orthorhombic BiNO2F6 [Cmmm, no. 65] (at 3 GPa) was studied in HSE06+BSE, where its lowest direct exciton binding energy equals 2.894 eV and its energy of the first bright exciton equals 3.029 eV.